We ran PBE+U on YAgVO4 [P4/nmm] and found that its conventional cell volume is 201.0 Å³ and its number of atoms in the cell is 14.
When HfTiSi2 [Pmc2_1] is calculated with PET-OMat-S (machine-learned potential), the conventional cell volume is 129.1 Å³ and the number of formula units Z is 2.
We ran SevenNet-0+D3(BJ) (machine-learned potential) on NbS2Cl2 [C2/m] and found that its conventional cell volume (20 atoms) is 398.8 Å³ and its volume per atom is 19.94 Å³.
When pyrite-type OsTe2 is calculated with r2SCAN+rVV10, the conventional cell volume is 264.4 Å³ and the number of formula units Z is 4.
We ran r2SCAN+D3(BJ) on 4H-SnS2 and found that its conventional cell volume (Z = 2) is 137.9 Å³.
When Al2GaAs3 [Imm2] is calculated with LDA, the conventional cell volume (12 atoms) is 268.4 Å³.
We ran r²SCAN on TaAs2 [C2/m] and found that its conventional cell volume is 216.6 Å³ and its number of atoms in the cell is 12.
We ran HSE on Na2SnGeTe4 [Fmm2] and found that its conventional cell volume (32 atoms) is 1196 Å³ and its volume per atom is 37.36 Å³.
We ran r²SCAN on MgInO2 [Pnnm] and found that its conventional cell volume is 236.3 Å³ and its number of atoms in the cell is 16.
We ran r²SCAN on CsAuAl2Te4 [C2/c] and found that its conventional cell volume is 5149 Å³ and its number of atoms in the cell is 128.
When Ni15O28 [P-1] is calculated with r2SCAN+U, the conventional cell volume is 901.3 Å³, the number of formula units Z is 2 and the volume per atom is 10.48 Å³.
We ran BLYP on MoSi2 [Fm-3m] and found that its conventional cell volume (12 atoms) is 215.0 Å³.
When LiTaO3 [C2/m] is calculated with r²SCAN, the conventional cell volume (Z = 4) is 233.8 Å³.
When ZrVWC2 [R3m] is calculated with GGA-PBEsol, the conventional cell volume (hexagonal axes, 15 atoms) is 179.7 Å³ and the volume per atom is 11.98 Å³.
When CaAg3 [P63/mmc] is calculated with r²SCAN, the conventional cell volume is 166.4 Å³ and the number of atoms in the cell is 8.
When Si3GeO8 [C2] is calculated with rigid-ion Morse (force field), the conventional cell volume is 347.6 Å³ and the number of formula units Z is 2.
When MgAl2Si2 [P-3m1] is calculated with r²SCAN, the conventional cell volume is 95.38 Å³ and the number of atoms in the cell is 5.
We ran LDA on MgZn3S4 [P3m1] and found that its conventional cell volume is 154.2 Å³ and its number of atoms in the cell is 8.
We ran SevenNet-l3i5 (machine-learned potential) on ZrPtNi3Pd [R3m] and found that its conventional cell volume (hexagonal axes) is 253.2 Å³ and its number of formula units Z is 3.
When KCdF2Br [P4/mmm] is calculated with PET-MAD-S 1.6 (machine-learned potential), the conventional cell volume (5 atoms) is 109.1 Å³ and the volume per atom is 21.81 Å³.
We ran r²SCAN on Ga2Te2S [Cc] and found that its conventional cell volume is 606.9 Å³ and its number of formula units Z is 4.
When CsNa2ScCl6 [R3] is calculated with HSE, the conventional cell volume (hexagonal axes, Z = 3) is 872.4 Å³ and the volume per atom is 29.08 Å³.
We ran rVV10 on Pt2SSe3 [Cm] and found that its conventional cell volume (24 atoms) is 509.2 Å³.
We ran GFN1-xTB (tight binding) on GeSi3 [P3m1] and found that its conventional cell volume is 90.22 Å³ and its number of formula units Z is 1.